HSE06 with spin–orbit coupling gives K5Te3 [I4/m] an intrinsic Seebeck coefficient at 600 K of -636 uV/K and an intrinsic Seebeck coefficient at 900 K of -431 uV/K.